[DFT-r2SCAN] TaW2CN2 [P-6m2, #187]: V/N = 10 Å^3/atom
[r²SCAN+rVV10] ordered Ta0.5Nb0.5NCl [Pmmn, #59]: V/N = 17 Å^3/atom
[DFT-r2SCAN] K2BaO2 [P-3m1, #164]: V/N = 21 Å^3/atom
[DFT-r2SCAN] LaNbF8 [Cccm, #66]: V/N = 18 Å^3/atom